First-principles data

P21/m Zn3Mo2O9(10-2) on I-42m Zr3GeO8(001) was studied in r2SCAN+rVV10 with HSE06 band edges, where its VBO (film − the substrate) equals 0.94 eV and its CBO (film − the substrate) equals -0.37 eV.

tetragonal SnO₂(100) deposited on zircon-type CaCrO₄(100) was studied in r2SCAN+rVV10 with HSE06 band edges, where its VBO (film − the substrate) equals 0.0293 eV and its CBO (film − the substrate) equals -0.677 eV.

Within r2SCAN+rVV10 with HSE06 band edges, monoclinic Al₂O₃(100) deposited on tetragonal AgGaS₂(101) is found to have a VBO (film − the substrate) of -2.66 eV and a CBO (film − the substrate) of 1.70 eV.

Within r2SCAN+rVV10 with HSE06 band edges, cubic PtP₂(100) deposited on cubic ZnAl₂O₄(100) is found to have a VBO (film − the substrate) of 2.99 eV and a CBO (film − the substrate) of -1.30 eV.

Within r2SCAN+rVV10 with HSE06 band edges, tetragonal AlInAs₂(100) [zincblende (110)] deposited on orthorhombic BaCu₂S₂(001) is found to have a VBO (film − the substrate) of 0.129 eV and a CBO (film − the substrate) of -0.505 eV.

tetragonal InGaP₂(112) [zincblende (110)] deposited on tetragonal CuInS₂(110), lattice match 2 was studied in r2SCAN+rVV10 with HSE06 band edges (remark: not checked against measurements), where its VBO (film − the substrate) equals 0.18 eV and its CBO (film − the substrate) equals 0.77 eV.

cubic Mg₂Sn(110) deposited on orthorhombic MgB₇(010) was studied in r2SCAN+rVV10 with HSE06 band edges, where its VBO (film − the substrate) equals 1.41 eV and its CBO (film − the substrate) equals -0.70 eV.

tetragonal PrOCl(001) deposited on tetragonal Ga₂AsP(100) [zincblende (110)] was studied in r2SCAN+rVV10 with HSE06 band edges (remark: 4f levels left out), where its VBO (film − the substrate) equals -2.60 eV and its CBO (film − the substrate) equals 1.53 eV.